DFT results

We ran r2SCAN with HSE06 band edges on a vacancy on the Sr sublattice in monoclinic Sr₆Y₂Al₄O₁₅ in C2, No. 5 (Wyckoff position 4c at (0.16, 0.56, 0.97), growth conditions giving the defect its lowest formation energy) (remark: further charges may be stable) and found that its midgap formation energy is 0.34 eV.